DFT results

Q: What does PBEsol give for Sc₃PdPt₂Sn₃ [P-62m]?
A: The reflectance at 589 nm is 54.67 %, the refractive index at 589 nm is 3.806, the extinction coefficient at 589 nm is 3.238, the refractive index at 193 nm is 1.472 and the extinction coefficient at 193 nm is 2.403.